When CsNbWO6 in Imma is calculated with PET-OMat-S (machine-learned potential), the unit cell volume (36 atoms) is 590.2 Å³.
We ran revTPSS on cubic antiperovskite MgCNi3 and found that its unit cell volume is 53.90 Å³ and its number of formula units Z is 1.
When Fe2CoO3 in I4/mmm is calculated with PBEsol, the unit cell volume (Z = 2) is 113.5 Å³ and the volume per atom is 9.458 Å³.
We ran r²SCAN+rVV10 on Ga3P4 in Pmn21 and found that its unit cell volume (56 atoms) is 1104 Å³.
We ran PBE on Fe6GeSi in P4/mmm and found that its unit cell volume is 93.65 Å³ and its number of formula units Z is 1.
We ran PBE on body-centered cubic Rb and found that its unit cell volume (2 atoms) is 181.4 Å³.
We ran PBE+D3(BJ) on Ba3PBi in P-6m2 and found that its unit cell volume is 240.6 Å³ and its number of formula units Z is 1.
When rock salt SiC in Fm-3m is calculated with r2SCAN, the unit cell volume (Z = 4) is 65.34 Å³ and the volume per atom is 8.167 Å³.
When Cs2CrVF10 in Pmc21 is calculated with PBE+U, the unit cell volume (Z = 2) is 525.0 Å³.
When PbS in I41/a is calculated with PBE, the unit cell volume is 1478 Å³ and the number of formula units Z is 16.
When SbNbC2 in P63mc is calculated with PET-OMat-S (machine-learned potential), the unit cell volume (Z = 2) is 159.5 Å³ and the volume per atom is 19.94 Å³.
We ran PBE on Cd2P3Cl in C2/c and found that its unit cell volume is 557.7 Å³ and its number of atoms in the cell is 24.